Calculated properties

Ti2AlN in P63/mmc, Bi substituting for Ti, 1 in 16 by N12 -> density of states within about 0.4 eV of the Fermi level 0.482 states/eV per atom
ZnScSi in P6₃/mmc by DFT-r2SCAN -> states at the Fermi level per eV per atom of its element (Sc 3d) 0.35, states at the Fermi level per eV per atom of its element (Zn 3d) 0.008, states at the Fermi level per eV per atom of its element (Si 3p) 0.092